DFT results

[r²SCAN] Y10Ge3Te3 (P-62m): DOS at EF with SOC = 0.54 per eV per atom